Simulation summary

Within GGA-PBEsol, Ag2SnS2Te (space group Imm2) (remark: without LO-TO splitting) is found to have an ω_max(Γ) of 335 cm-1. Co4RuNiAl2 (space group Cmmm) was studied in MACE-MPA-0 (machine-learned potential) (remark: without LO-TO splitting), where its ω_max(Γ) equals 327 cm-1. Within r²SCAN, Ca2RhIrGe2 (space group Ibam) is found to have a shortest Ir–Ge distance of 2.50 angstrom, a shortest Rh–Ge distance of 2.52 angstrom and a shortest Ca–Rh distance of 3.05 angstrom. Within r2SCAN+SOC, C8H2Ag5N5O9 (space group P-1) is found to have a r²SCAN energy gap with spin-orbit interaction of 1.87 eV. Within r²SCAN, Cu5Sc5O13 (space group P1) is found to have a theoretical band-gap energy of 0.24 eV. Within HSE, the (121) face of YAlS3 (space group Pnma) (3 S termination above S, from the bulk band edges) is found to have a conduction band minimum below the vacuum level of 3.96 eV. Sr2PdPtO6 (space group R-3) was studied in r²SCAN, where its √⟨u²⟩ per Cartesian component for Sr at 0 K equals 0.040 angstrom, its √⟨u²⟩ per Cartesian component for Pd at 0 K equals 0.030 angstrom, its √⟨u²⟩ per Cartesian component for Pt at 0 K equals 0.026 angstrom and its √⟨u²⟩ per Cartesian component for O at 0 K equals 0.068 angstrom. Re replacing Ti (Re_{Ti}) in C15 TiCo2 (with 12.5% rhenium) was studied in PBEsol+DMFT, where its largest long-lived d-shell local moment in the paramagnetic state equals 0.274 Bohr magnetons and its maximum instantaneous local moment of a d shell equals 1.629 Bohr magnetons. Within r²SCAN, Zr2P3S (space group P4mm) (remark: metallic, and in good metals electrons carry most of the heat) is found to have a ratio of bulk to shear moduli (K/G) of 1.76, a vl of 6.85 km s⁻¹, a shear wave velocity of 3.90 km s⁻¹, a Debye-averaged speed of sound of 4.33 km s⁻¹, a θ_Debye of 502 K and a lower limit of lattice thermal conductivity of 1.2 W m-1 K-1. AgGa4Al3 (space group C2/m) was studied in r²SCAN, where its average partial charge on silver by Bader partitioning equals -0.82 e, its average partial charge on gallium by Bader partitioning equals -0.31 e and its average partial charge on aluminum by Bader partitioning equals 0.68 e. the InGaP2(001)–AuZn interface was studied in r2SCAN with HSE06 band edges (remark: this method failed its lab check), where its n-SBH equals 1.13 eV and its p-SBH equals 0.60 eV. K2NaNpF6 (space group P21/c) was studied in r²SCAN, where its splitting between the top valence band and the next same-spin band equals 0.00 eV. Within r²SCAN, CaRuO4 (space group I41/amd) (at 300 K) is found to have a lattice heat conductivity of 2.8 W m-1 K-1, a lattice thermal conductivity κ_pure of isotopically pure material of 2.8 W m-1 K-1, a lattice thermal conductivity at a grain size of 100 nm of 2.3 W m-1 K-1, a lattice contribution to the thermal diffusivity of 1.3 mm²/s, a CV/V of 2.22 MJ/(m³ K) and a heat-capacity-weighted phonon–phonon linewidth in per cent of frequency of 5.6. Ga7AlO12 (space group P-1) was studied in r²SCAN, where its theoretical Kane energy at the minimum direct band gap equals 2.26 eV. Sn2(SO4)3 (space group R-3) was studied in r²SCAN, where its E_hull equals 17 meV per atom, its cohesive energy Ec equals 4.36 eV/atom, its mass per unit volume equals 3.41 g/cm^3 and its E_form (SOC) equals -1.450 eV/atom. Within r²SCAN, Ba2Zn2AsSbF2 (space group P4mm) (-1.5% uniaxial strain along [100], other dimensions held) (remark: doubtful: differences from other cells or methods may come from unequal k-meshes, smearings or other settings) is found to have a lowest optical phonon frequency at Γ (imaginary shown as negative) of 41.45 cm-1. Zn13Al3 (space group Amm2) was studied in r²SCAN, where its closest Zn–Zn contact distance equals 2.60 angstrom and its shortest Zn–Al distance equals 2.63 angstrom. Within r²SCAN, Sc5As4P (space group I4/m) is found to have an electric field gradient (EFG) Vzz at arsenic nuclei of 0.47 ×10²¹ V/m², an asymmetry parameter of the electric field gradient at As of 0.13, a magnitude of CQ(As) of 3.50 MHz, a highest-frequency As NQR line of 1.75 MHz, an electric field gradient (EFG) Vzz at phosphorus nuclei of 0.50 ×10²¹ V/m² and an asymmetry parameter of the electric field gradient at P of 0.00. FeTa2O6 (space group P4_2/mnm) was studied in r2SCAN+U, where its frequency of the highest phonon mode equals 890 cm-1, its phonon band centre equals 359 cm-1, its Debye temperature from the first moment of the phonon density of states equals 688 K, its maximum phonon gap equals 0 cm-1, its ZPVE equals 66.7 meV per atom and its cV(298 K) equals 0.334 kJ/(kg K). a film of tetragonal CuAlSe2(110) on chalcopyrite MgGeP2(110) was studied in r2SCAN+rVV10 (remark: not checked against measurements), where its VBO (film − the substrate) equals 0.45 eV and its CBO (film − the substrate) equals 0.29 eV. Within r²SCAN, Al7PAs2Sb4 (space group R3m) (at 2 GPa) is found to have a hole eff. mass (directional harmonic avg.) of 0.296 m0. Ba5Sb3F (space group I4/mcm) was studied in HSE06+SOC, where its intrinsic carrier concentration ni at T = 600 K equals 3.4e+15 cm⁻³ and its intrinsic carrier concentration ni at T = 900 K equals 1.9e+17 cm⁻³. Nb6WCN6 (space group P3m1) was studied in r²SCAN, where its density of states N(E) averaged over approximately EF ± 0.4 eV equals 0.141 states/eV per atom. Rb2Au3 (space group Immm) was studied in r²SCAN, where its unscreened free-electron (Drude) plasma energy equals 4.03 eV, its minimum Drude plasma frequency over polarization directions equals 2.12 eV, its lowest-energy plasmon equals 6.54 eV, its solar absorptance of an opaque sample equals 57 %, its luminous transmittance T_lum for a 10 nm thin film equals 43 % and its spectral width of the hyperbolic regime equals 0.11 eV.